[r2SCAN meta-GGA] HfGe2 (space group Cmcm), +3% uniaxial strain along [100]: longest distance from Hf to its first shell of neighbours = 3.145 Å, mean transverse strain = -0.839 %